Simulation summary

Calculations on CaFe2O4-type SrY2O4(001) with a cubic BaNbO3(110) overlayer with r2SCAN+rVV10 (remark: this method failed a lab check: work of separation) yield an ideal work of separation of 1.63 J m-2.

With r2SCAN+rVV10, we obtain for C6H4Cl2N2NiS [Pmma] a highest phonon frequency ω_max of 3228 cm⁻¹, an average phonon frequency of 879 cm⁻¹, an equivalent Debye temperature for the first phonon frequency moment of 1686 K, a largest frequency gap in the phonon band structure of 1545 cm⁻¹, an energy of zero-point lattice vibrations of 163.5 meV/atom and a cV(298 K) of 0.731 J g⁻¹ K⁻¹.

With DFT-LDA, we obtain for BaAlBr6 [Fm-3m] (under 1.5 GPa) a near-Fermi-level density of states (DOS, window half-width ≈ 0.2 eV) of 1.059 states/eV per atom.

With r²SCAN, we obtain for Gd2UO6 [Immm] a ΔE_hull of 0.0 meV/atom, an energy of cohesion of 7.07 eV atom⁻¹, a ρ of 9.29 g/cm³ and a spin-orbit-corrected formation energy per atom of -3.695 eV atom⁻¹.

With PBEsol+DMFT, we obtain for a Co-on-Mg substitution (6-fold site) in magnesium orthosilicate [Cmc2_1] (with 12.5% cobalt) a maximum dynamically screened moment of a d shell in the paramagnetic state of 2.858 μB and a largest instantaneous d-electron local moment of 2.883 μB.

With r²SCAN, we obtain for lead fluorosilicate [R-3m] a K/G of 2.74, a longitudinal sound velocity of 4.27 km/s, a shear wave velocity of 2.12 km/s, an average sound speed v_avg of 2.37 km/s, a Debye temperature θD of 308 K and a glass limit of κ_lat of 0.90 W m⁻¹ K⁻¹.

Calculations on HfZrTi4 [Immm] with AM05 yield a computed energy gap of 0.00 eV.

With r2SCAN+rVV10 shifted to the HSE06 gap, we obtain for Rb2YbMgAs2 [P-4m2] a computed blueshift of the absorption onset from the bandgap of 0.39 eV, an energy at which direct absorption first reaches 10 per micrometre of 1.66 eV, an absorption coefficient at 589 nm from direct transitions of 14 per μm and a limiting efficiency of a 0.5-micrometre-thick solar cell based on the direct absorption spectrum of 26.4 %.

With HSE, we obtain for a Cu vacancy defect in CsCuS4 [P2_12_12_1] (remark: From another starting structure this defect rearranged the whole cell, so a lower form exists, its energies are upper limits, and its levels may be wrong) a charge-state transition level (1+/0) referenced to the VBM of 0.09 eV, a charge-state transition level (1+/0) under the CBM of 2.76 eV, a charge-state transition level (0/1-) referenced to the VBM of 0.64 eV and a charge-state transition level (0/1-) under the CBM of 2.20 eV.

With r²SCAN, we obtain for niobium pentoxide [C2/m] (+2.25% [100]/[010] shear strain) a hole effective mass (harmonic mean over directions) of 1.208 m_e, a strain energy of 0.999 meV/atom and a τ_shear of 0.838 GPa.

Calculations on HfRuRhZn [Pmmm] with r²SCAN yield an unscreened free-carrier plasma energy ħω_p of 4.61 eV, a lowest of the three principal unscreened plasma energies of 4.26 eV, a first (lowest) plasmon energy of 14.10 eV, a percentage of solar radiation absorbed by an opaque slab of 47 %, a visible transmittance T_vis at a film thickness of 10 nm of 21 % and a hyperbolic window width of 0.00 eV.

With HSE, we obtain for the ZrSeS2(101) surface [P2_1/m] (terminated by S over ZrS, Se and S, from the bulk band edges) a surface electron affinity χ of 4.25 eV.

With r2SCAN+rVV10 with HSE06 band edges, we obtain for a Cl vacancy defect in ordered Hg0.25Cd0.75Cl2 [R-3m] (Wyck. 18h, x/a = 0.16, y/b = 0.84, z/c = 0.58) a charge-state transition level (1+/1-) referenced to the VBM of 2.28 eV and a charge-state transition level (1+/1-) under the CBM of 1.50 eV.

Calculations on Mn3CoRh2As3 [Amm2] with r²SCAN yield a Vzz(Co) of -0.85 ×10²¹ V/m², a η of the EFG at Co of 0.17, a magnitude of e²qQ/h at the Co site of 8.59 MHz, a Co NQR frequency ν_NQR (highest line) of 1.83 MHz, a Vzz(Rh) of 1.37 ×10²¹ V/m² and a η of the EFG at Rh of 0.62.

With r²SCAN, we obtain for Sc6Sb3As2Se [C2/m] a reflectivity at 450 nm of 42 %, a reflectivity at 550 nm of 39 %, a reflectivity at 633 nm of 39 % and a reflectivity at 650 nm of 40 %.

Calculations on Tb(SO3)Cl [Pnma] with HSE (remark: 4f levels left out) yield a computed energy gap of 6.30 eV.

With r2SCAN+rVV10 with HSE06 band edges, we obtain for orthorhombic NdRhO3(001) grown on cubic GaAs(110) (remark: 4f levels left out) a valence band offset of NdRhO3 with respect to GaAs of -1.09 eV and a conduction band offset of NdRhO3 with respect to GaAs of -0.131 eV.

With PET-OMat-S (machine-learned potential), we obtain for Sc4RhCo2Hg [R-3m] a lowest zone-centre optic mode frequency (negative when imaginary) of 68.31 cm⁻¹.

Calculations on Si migration by the interstitial mechanism in TiO2 (anatase, charge +4) with RPA+ on HSE06's orbitals (remark: this method missed its lab check) yield a ΔEm for three-dimensional migration of 1.76 eV.

Calculations on ZrCu [P21/m] with r²SCAN yield a Vzz(Zr) of -4.47 ×10²¹ V/m², a η of the EFG at Zr of 0.58, a magnitude of e²qQ/h at the Zr site of 19.0 MHz, a Zr NQR frequency ν_NQR (highest line) of 5.39 MHz, a Vzz(Cu) of 5.03 ×10²¹ V/m² and a η of the EFG at Cu of 0.06.

Calculations on Al on Si's site next to a vacancy of O in ZrSiO4 [I41/amd] with HSE yield a complex binding energy (positive = bound) for Fermi level at the valence band maximum of 0.85 eV, a complex binding energy (positive = bound) for Fermi level in the middle of the gap of 1.06 eV, a complex binding energy (positive = bound) for Fermi level at the host's own trapped electron's level of -0.97 eV and a complex binding energy (positive = bound) for neutral defects of 3.26 eV.

Calculations on ZrCo6Ge6 [Immm] with r²SCAN yield a number of 4p electrons per germanium atom in filled states of 2.9 and a centroid of the occupied Ge 4p PDOS (EF = 0) of -4.30 eV.

Calculations on Ge2W9O27 [Cm] with r2SCAN+U yield a ⟨q_Bader⟩(Ge) of 1.36 e, a ⟨q_Bader⟩(W) of 3.12 e and a ⟨q_Bader⟩(O) of -1.14 e.

Calculations on Co2Pt2CuAl [P4mm] with GGA-PBEsol yield a lowest zone-centre optic mode frequency (negative when imaginary) of 80.56 cm⁻¹.